DFT results

- trigonal LaPtSb in No. 156: r²SCAN+rVV10 N(E<sub>F</sub>) 0.41 per eV per atom
- tetragonal LiBaAgAs<sub>2</sub> in No. 119: r2SCAN N(E<sub>F</sub>) 0.11 per eV per atom
- orthorhombic SrIn<sub>4</sub>Ga in No. 63: r2SCAN N(E<sub>F</sub>) 0.42 per eV per atom
- orthorhombic Ti<sub>4</sub>FeRu<sub>3</sub> in No. 47: r2SCAN N(E<sub>F</sub>) 0.25 per eV per atom
- orthorhombic Ba<sub>2</sub>PtGa<sub>3</sub> in No. 69: r2SCAN N(E<sub>F</sub>) 0.56 per eV per atom
- tetragonal Pr<sub>2</sub>Ni<sub>2</sub>In in No. 127: r2SCAN N(E<sub>F</sub>) 0.65 per eV per atom
- orthorhombic BaSrGe<sub>3</sub> in No. 63: r2SCAN N(E<sub>F</sub>) 0.56 per eV per atom
- tetragonal MgZrBi<sub>2</sub> in No. 123: r²SCAN+rVV10 N(E<sub>F</sub>) 0.50 per eV per atom
- tetragonal Zr<sub>2</sub>VZn in No. 123: r2SCAN N(E<sub>F</sub>) 0.37 per eV per atom
- hexagonal Y<sub>3</sub>RhGa<sub>3</sub>Ge<sub>2</sub> in No. 189: r2SCAN N(E<sub>F</sub>) 0.25 per eV per atom
- monoclinic Mg<sub>3</sub>Hf<sub>2</sub>TaN<sub>6</sub> in No. 12: r2SCAN N(E<sub>F</sub>) 0.15 per eV per atom
- tetragonal Sr<sub>8</sub>SnBi<sub>5</sub> in No. 82: r²SCAN+rVV10 N(E<sub>F</sub>) 0.12 per eV per atom
- orthorhombic Ca<sub>3</sub>Mg<sub>4</sub>Ge<sub>4</sub> in No. 71: r2SCAN N(E<sub>F</sub>) 0.11 per eV per atom
- ScCr2B2 in I4/mmm: r2SCAN N(E<sub>F</sub>) 0.21 per eV per atom
- monoclinic Ca<sub>3</sub>AgAl<sub>3</sub> in No. 12: r2SCAN N(E<sub>F</sub>) 0.65 per eV per atom
- monoclinic Pd<sub>5</sub>As in No. 12: r2SCAN N(E<sub>F</sub>) 0.49 per eV per atom